First-principles data

PBE+D3 predicts that cubic perovskite CsCaF3 in Pm-3m (remark: doubtful) has a unit cell volume of 94.35 Å³ and a number of atoms in the cell of 5.
r2SCAN predicts that orthorhombic NbCo2Ir in #40 has a unit cell volume of 211.8 Å³, a number of formula units Z of 4 and a volume per atom of 13.24 Å³.
r2SCAN predicts that monoclinic La4AgAuSi4 in #8 has a unit cell volume of 487.7 Å³ and a number of atoms in the cell of 20.
r2SCAN+rVV10 gives pyrite-type ZnSe2 a unit cell volume of 246.8 Å³ and a number of atoms in the cell of 12.
PET-MAD-S 1.6 (machine-learned potential) gives orthorhombic ordered Ta2.5Nb1.5Pt in #38 a unit cell volume (20 atoms) of 348.3 Å³.
r2SCAN gives rhombohedral Mn3Fe5Co8 in #166 a unit cell volume (hexagonal axes) of 551.5 Å³, a number of formula units Z of 3 and a volume per atom of 11.49 Å³.
RPBE gives orthorhombic SrH2 a unit cell volume (Z = 4) of 187.6 Å³.
r2SCAN+rVV10 gives monoclinic Cs2SrI4 in #12 a unit cell volume (Z = 2) of 671.9 Å³.